Simulation summary

When orthorhombic NiSO4 (nickel sulfate) in Cmcm is calculated with r2SCAN+U, the mean Bader atomic volume of nickel is 8.9 Å³, the mean Bader atomic volume of sulfur is 3.5 Å³ and the mean Bader atomic volume of oxygen is 13.0 Å³.
We ran r2SCAN+rVV10 with HSE06 band edges on cubic GaAs(110) on a cubic ScPdSb(110) substrate and found that its hole barrier from the film into the substrate is -0.777 eV and its electron barrier from the substrate into the film is 0.128 eV.
We ran r2SCAN+rVV10 on Pnma ZrPtGe(001) on Pc Ag2ZnSiS4(010) (remark: this method failed a lab check: work of separation) and found that its interfacial work of separation is 1.45 J/m2.
When monoclinic RbLiCd3O4 in Cm is calculated with DFT (r2SCAN), the me* at 8° from the (100) plane normal is 0.26 m₀, the electron mass parallel to the b-axis is 0.28 m₀ and the electron effective mass along a direction 8° from [001] is 0.31 m₀.
When tetragonal KMgAs in P4/nmm is calculated with r2SCAN+rVV10, the Mg–As nearest-neighbor distance is 2.70 Å and the K–As nearest-neighbor distance is 3.45 Å.
We ran DFT (r2SCAN) on monoclinic Ca5YS6 in C2/m and found that its width of the energy range where the principal components of Re ε differ in sign is 0.00 eV and its average interband contribution to Im(ε) in the 800–2500 nm range is 0.08.
We ran r2SCAN with HSE06's shift on amorphous Ta73Al21Ti6 oxide (remark: a learned potential made the glass) and found that its computed Tauc optical gap is 4.73 eV and its real part of the refractive index at 633 nm is 2.004.
We ran DFT (r2SCAN) on Mg4ZnGa5 in P4/mmm and found that its CIE L* is 90, its CIELAB a* (+ red, − green) is 11, its b* (CIELAB color) is 4 and its chroma (C*ab) is 12.
We ran DFT (r2SCAN) on BaPdRuO6 in P312 and found that its magnetic moment per atom is 0.22 μB/atom.
When hexagonal Mn2Pb in P63/mmc is calculated with MACE-MPA-0 (machine-learned potential), the single-crystal elastic constant C11 is 56.98 GPa, the single-crystal elastic constant C12 is 110.0 GPa, the single-crystal elastic constant C13 is 30.88 GPa, the single-crystal elastic constant C33 is 144.1 GPa, the single-crystal elastic constant C44 is 22.10 GPa and the maximum phonon frequency at Γ (simulation cell) is 176.5 cm⁻¹.
We ran r2SCAN+rVV10 on orthorhombic C12H12DyNaO12 in C2221 and found that its m*h,∥c is 1.0 m₀.
We ran r2SCAN+rVV10 on cubic RbCl(110) on a monoclinic ZrSe3(001) substrate and found that its interfacial work of separation is 0.206 J/m2, its shortest film–substrate distance is 3.52 Å and its interface dipole (ID) is -0.0859 eV.
We ran HSE06 + SOC on positive charge carriers (holes) in monoclinic Ba2Ti6O11N2 in Cm and found that its 900 K Seebeck coefficient when doped to 1e+18 carriers per cubic centimeter is 756 μV K⁻¹, its 900 K Seebeck coefficient when doped to 1e+19 carriers per cubic centimeter is 558 μV K⁻¹, its 900 K Seebeck coefficient when doped to 1e+20 carriers per cubic centimeter is 359 μV K⁻¹ and its 900 K Seebeck coefficient when doped to 1e+21 carriers per cubic centimeter is 157 μV K⁻¹.
We ran r2SCAN + SOC on electrons in TaO(AsO4) in P4/n and found that its 600 K Seebeck coefficient when doped to 1e+18 carriers per cubic centimeter is -590 μV K⁻¹, its 600 K Seebeck coefficient when doped to 1e+19 carriers per cubic centimeter is -392 μV K⁻¹, its 600 K Seebeck coefficient when doped to 1e+20 carriers per cubic centimeter is -206 μV K⁻¹ and its 600 K Seebeck coefficient when doped to 1e+21 carriers per cubic centimeter is -85 μV K⁻¹.
We ran r2SCAN with HSE06 band edges on N on O's site in SrGeO3 in P-1 (site 2i at 0.31 0.63 0.67) and found that its transition level (3+/+) above Ev is 0.91 eV, its transition level (3+/+) below Ec is 4.34 eV, its donor level (+/0) above Ev is 1.60 eV, its donor level (+/0) below Ec is 3.65 eV, its acceptor level (0/-) above Ev is 2.35 eV and its acceptor level (0/-) below Ec is 2.89 eV.
When orthorhombic CoPt2Cu2Al in Fmm2 is calculated with PBEsol+DMFT, the max. long-lived d moment (PM state) is 0.872 μB, the maximum instantaneous local moment of a d shell is 1.590 μB and the quasiparticle mass renormalisation is 1.808.